Simulation summary

AlCr12Rh7O48 (space group R3, No. 146) / r²SCAN+U with independent particles and r²SCAN+U's gap, at long wavelengths / long-wave birefringence by independent particles 0.019 / long-wave refractive index by independent particles 2.94